DFT results

Ge4SiSn3 (P3m1, No. 156) | PET-OMAD-S+D3(BJ) (machine-learned potential) | unit cell volume 206.6 Å³ | number of formula units Z 1
BrI3Mg2 (Pm, No. 6) | HSE06+D3 | unit cell volume 200.7 Å³ | number of formula units Z 1